Mg2Si5N8 in Cc, no. 9, hole transport; HSE06 + spin-orbit coupling; S (600 K, doping 1e+18 cm⁻³): 747 μV/K; S (600 K, doping 1e+19 cm⁻³): 548 μV/K; S (600 K, doping 1e+20 cm⁻³): 350 μV/K; S (600 K, doping 1e+21 cm⁻³): 156 μV/K
Ge3As2Te6 in R3m, no. 160, n-type carriers; r2SCAN + spin-orbit coupling (remark: The undoped crystal's own electrons and holes change the coefficient by 10 μV/K or more up to 10²⁰ per cm³ at 300 K, up to 10²⁰ at 600 K and up to 10²¹ at 900 K, and the second set's often at heavier doping and lower temperature too. Those values, of which some even have their sign reversed, hang on the overlap, and on giving electrons and holes the same relaxation time. r2SCAN can close a real gap. HSE06 gives these bands no gap); S (600 K, doping 1e+18 cm⁻³): 36 μV/K; S (600 K, doping 1e+19 cm⁻³): 34 μV/K
Ge3Te2Se in P3m1, holes; r2SCAN + spin-orbit coupling (remark: The undoped crystal's own electrons and holes change the coefficient by 10 μV/K or more up to 10¹⁸ per cm³ at 600 K and up to 10¹⁹ at 900 K, and the second set's often at heavier doping and lower temperature too. Those values, of which some even have their sign reversed, hang on the gap, and on giving electrons and holes the same relaxation time. r2SCAN usually makes a gap too narrow. HSE06 gives these bands a gap of 0.57 eV); S (600 K, doping 1e+18 cm⁻³): 204 μV/K; S (600 K, doping 1e+19 cm⁻³): 350 μV/K; S (600 K, doping 1e+20 cm⁻³): 182 μV/K; S (600 K, doping 1e+21 cm⁻³): 73 μV/K
calcite-type AlBO3 in R-3c, no. 167, hole transport; r2SCAN + spin-orbit coupling; S (600 K, doping 1e+18 cm⁻³): 770 μV/K; S (600 K, doping 1e+19 cm⁻³): 572 μV/K; S (600 K, doping 1e+20 cm⁻³): 375 μV/K; S (600 K, doping 1e+21 cm⁻³): 194 μV/K
CaAl2Si2 in P-3m1, holes; r2SCAN + spin-orbit coupling (remark: The undoped crystal's own electrons and holes change the coefficient by 10 μV/K or more up to 10²⁰ per cm³ at 300 K, up to 10²⁰ at 600 K and up to 10²¹ at 900 K, and the second set's often at heavier doping and lower temperature too. Those values, of which some even have their sign reversed, hang on the overlap, and on giving electrons and holes the same relaxation time. r2SCAN can close a real gap. HSE06 gives these bands no gap); S (600 K, doping 1e+18 cm⁻³): -34 μV/K; S (600 K, doping 1e+19 cm⁻³): -33 μV/K; S (600 K, doping 1e+20 cm⁻³): -22 μV/K; S (600 K, doping 1e+21 cm⁻³): 48 μV/K
CuGeSiP3 in Cm, electrons; HSE06 + spin-orbit coupling; S (600 K, doping 1e+18 cm⁻³): -179 μV/K; S (600 K, doping 1e+19 cm⁻³): -357 μV/K; S (600 K, doping 1e+20 cm⁻³): -196 μV/K; S (600 K, doping 1e+21 cm⁻³): -78 μV/K
BiGa2O2(AsO4) in C2/c, no. 15, n-type carriers; r2SCAN + spin-orbit coupling; S (600 K, doping 1e+18 cm⁻³): -523 μV/K; S (600 K, doping 1e+19 cm⁻³): -327 μV/K; S (600 K, doping 1e+20 cm⁻³): -147 μV/K; S (600 K, doping 1e+21 cm⁻³): -36 μV/K
AgGa2AsSe2 in I-4m2, no. 119, hole transport; HSE06 + spin-orbit coupling; S (600 K, doping 1e+18 cm⁻³): 596 μV/K; S (600 K, doping 1e+19 cm⁻³): 402 μV/K; S (600 K, doping 1e+20 cm⁻³): 227 μV/K; S (600 K, doping 1e+21 cm⁻³): 98 μV/K
Na3As in P63/mmc, no. 194, n-type carriers; HSE06 + spin-orbit coupling; S (600 K, doping 1e+18 cm⁻³): -289 μV/K; S (600 K, doping 1e+19 cm⁻³): -123 μV/K
ScOF in P21/c, electrons; HSE06 + spin-orbit coupling (remark: The electrons are so heavy that they may hop rather than move in bands, which the calculation assumes); S (600 K, doping 1e+18 cm⁻³): -835 μV/K; S (600 K, doping 1e+19 cm⁻³): -636 μV/K; S (600 K, doping 1e+20 cm⁻³): -438 μV/K; S (600 K, doping 1e+21 cm⁻³): -241 μV/K
In2TeSe in P-6m2, holes; HSE06 + spin-orbit coupling; S (600 K, doping 1e+18 cm⁻³): 466 μV/K; S (600 K, doping 1e+19 cm⁻³): 275 μV/K; S (600 K, doping 1e+20 cm⁻³): 110 μV/K
Ga2GeS in I-42d, no. 122, hole transport; HSE06 + spin-orbit coupling; S (600 K, doping 1e+18 cm⁻³): 719 μV/K; S (600 K, doping 1e+19 cm⁻³): 521 μV/K; S (600 K, doping 1e+20 cm⁻³): 327 μV/K; S (600 K, doping 1e+21 cm⁻³): 148 μV/K
ZnS2 in Pa-3, no. 205, hole transport; r2SCAN + spin-orbit coupling; S (600 K, doping 1e+18 cm⁻³): 637 μV/K; S (600 K, doping 1e+19 cm⁻³): 439 μV/K; S (600 K, doping 1e+20 cm⁻³): 246 μV/K; S (600 K, doping 1e+21 cm⁻³): 87 μV/K
BaLaAgO3 in P21/m, no. 11, hole transport; r2SCAN + spin-orbit coupling; S (600 K, doping 1e+18 cm⁻³): 821 μV/K; S (600 K, doping 1e+19 cm⁻³): 623 μV/K; S (600 K, doping 1e+20 cm⁻³): 425 μV/K; S (600 K, doping 1e+21 cm⁻³): 228 μV/K
N2H9InP2O8 in Fdd2, no. 43, hole transport; r2SCAN + spin-orbit coupling (remark: The holes are so heavy that they may hop rather than move in bands, which the calculation assumes); S (600 K, doping 1e+18 cm⁻³): 815 μV/K; S (600 K, doping 1e+19 cm⁻³): 616 μV/K; S (600 K, doping 1e+20 cm⁻³): 418 μV/K; S (600 K, doping 1e+21 cm⁻³): 215 μV/K
rock-salt KBr in Fm-3m, electrons; r2SCAN + spin-orbit coupling; S (600 K, doping 1e+18 cm⁻³): -461 μV/K; S (600 K, doping 1e+19 cm⁻³): -266 μV/K; S (600 K, doping 1e+20 cm⁻³): -102 μV/K
hexagonal Ge2Sb2Te5 in P-3m1, electrons; HSE06 + spin-orbit coupling; S (600 K, doping 1e+19 cm⁻³): -266 μV/K
Y2ScIn3Te6 in C2/m, no. 12, hole transport; r2SCAN + spin-orbit coupling (remark: The undoped crystal's own electrons and holes change the coefficient by 10 μV/K or more up to 10¹⁹ per cm³ at 300 K, up to 10¹⁹ at 600 K and up to 10²⁰ at 900 K, and the second set's often at heavier doping and lower temperature too. Those values, of which some even have their sign reversed, hang on the overlap, and on giving electrons and holes the same relaxation time. r2SCAN can close a real gap. HSE06 gives these bands no gap); S (600 K, doping 1e+18 cm⁻³): -13 μV/K; S (600 K, doping 1e+19 cm⁻³): -6 μV/K; S (600 K, doping 1e+20 cm⁻³): 41 μV/K
LiOH·H2O in C2/m, no. 12, hole transport; HSE06 + spin-orbit coupling; S (600 K, doping 1e+18 cm⁻³): 847 μV/K; S (600 K, doping 1e+19 cm⁻³): 649 μV/K; S (600 K, doping 1e+20 cm⁻³): 451 μV/K; S (600 K, doping 1e+21 cm⁻³): 255 μV/K
Ba2AgScO4 in P4/mmm, no. 123, n-type carriers; HSE06 + spin-orbit coupling; S (600 K, doping 1e+18 cm⁻³): -694 μV/K; S (600 K, doping 1e+19 cm⁻³): -496 μV/K; S (600 K, doping 1e+20 cm⁻³): -299 μV/K; S (600 K, doping 1e+21 cm⁻³): -114 μV/K
nevskite (BiSe), hole transport; HSE06 + spin-orbit coupling; S (600 K, doping 1e+18 cm⁻³): -31 μV/K; S (600 K, doping 1e+19 cm⁻³): -28 μV/K; S (600 K, doping 1e+21 cm⁻³): 17 μV/K
LaAgZnAs2 in P3m1, no. 156, hole transport; HSE06 + spin-orbit coupling; S (600 K, doping 1e+18 cm⁻³): 455 μV/K; S (600 K, doping 1e+19 cm⁻³): 273 μV/K; S (600 K, doping 1e+20 cm⁻³): 140 μV/K; S (600 K, doping 1e+21 cm⁻³): 70 μV/K
chalcopyrite AgInSe2 in I-42d, no. 122, n-type carriers; HSE06 + spin-orbit coupling; S (600 K, doping 1e+18 cm⁻³): -295 μV/K; S (600 K, doping 1e+19 cm⁻³): -127 μV/K
K2Mg(CO3)2·4H2O in P21/c, no. 14, hole transport; r2SCAN + spin-orbit coupling (remark: The holes are so heavy that they may hop rather than move in bands, which the calculation assumes); S (600 K, doping 1e+18 cm⁻³): 857 μV/K; S (600 K, doping 1e+19 cm⁻³): 659 μV/K; S (600 K, doping 1e+20 cm⁻³): 460 μV/K; S (600 K, doping 1e+21 cm⁻³): 258 μV/K
Rb2SnAs2 in Ibam, no. 72, hole transport; r2SCAN + spin-orbit coupling (remark: The undoped crystal's own electrons and holes change the coefficient by 10 μV/K or more up to 10¹⁸ per cm³ at 900 K, and the second set's often at heavier doping and lower temperature too. Those values hang on the gap, and on giving electrons and holes the same relaxation time. r2SCAN usually makes a gap too narrow); S (600 K, doping 1e+18 cm⁻³): 655 μV/K; S (600 K, doping 1e+19 cm⁻³): 457 μV/K; S (600 K, doping 1e+20 cm⁻³): 265 μV/K; S (600 K, doping 1e+21 cm⁻³): 107 μV/K
Ta2O5 in Pmmn, no. 59, hole transport; r2SCAN + spin-orbit coupling; S (600 K, doping 1e+18 cm⁻³): 751 μV/K; S (600 K, doping 1e+19 cm⁻³): 553 μV/K; S (600 K, doping 1e+20 cm⁻³): 356 μV/K; S (600 K, doping 1e+21 cm⁻³): 170 μV/K
LaZr2F11 in Ibam, no. 72, hole transport; HSE06 + spin-orbit coupling (remark: The holes are so heavy that they may hop rather than move in bands, which the calculation assumes); S (600 K, doping 1e+18 cm⁻³): 812 μV/K; S (600 K, doping 1e+19 cm⁻³): 614 μV/K; S (600 K, doping 1e+20 cm⁻³): 416 μV/K; S (600 K, doping 1e+21 cm⁻³): 221 μV/K
Ba3YRhO6 in R-3c, electrons; r2SCAN + spin-orbit coupling; S (600 K, doping 1e+18 cm⁻³): -786 μV/K; S (600 K, doping 1e+19 cm⁻³): -588 μV/K; S (600 K, doping 1e+20 cm⁻³): -389 μV/K; S (600 K, doping 1e+21 cm⁻³): -193 μV/K
CaTe3O8 in C2/c, no. 15, n-type carriers; HSE06 + spin-orbit coupling; S (600 K, doping 1e+18 cm⁻³): -595 μV/K; S (600 K, doping 1e+19 cm⁻³): -402 μV/K; S (600 K, doping 1e+20 cm⁻³): -236 μV/K; S (600 K, doping 1e+21 cm⁻³): -106 μV/K
LaAgOS in P4/nmm, no. 129, hole transport; HSE06 + spin-orbit coupling; S (600 K, doping 1e+18 cm⁻³): 649 μV/K; S (600 K, doping 1e+19 cm⁻³): 451 μV/K; S (600 K, doping 1e+20 cm⁻³): 259 μV/K; S (600 K, doping 1e+21 cm⁻³): 100 μV/K
4H-SnSe2 in P63mc, holes; r2SCAN + spin-orbit coupling (remark: The undoped crystal's own electrons and holes change the coefficient by 10 μV/K or more up to 10¹⁸ per cm³ at 600 K and up to 10¹⁹ at 900 K, and the second set's often at heavier doping and lower temperature too. Those values, of which some even have their sign reversed, hang on the gap, and on giving electrons and holes the same relaxation time. r2SCAN usually makes a gap too narrow. HSE06 gives these bands a gap of 1.03 eV); S (600 K, doping 1e+18 cm⁻³): 500 μV/K; S (600 K, doping 1e+19 cm⁻³): 529 μV/K; S (600 K, doping 1e+20 cm⁻³): 336 μV/K; S (600 K, doping 1e+21 cm⁻³): 161 μV/K
CaZrO3 in R3c, holes; r2SCAN + spin-orbit coupling; S (600 K, doping 1e+18 cm⁻³): 868 μV/K; S (600 K, doping 1e+19 cm⁻³): 670 μV/K; S (600 K, doping 1e+20 cm⁻³): 472 μV/K; S (600 K, doping 1e+21 cm⁻³): 274 μV/K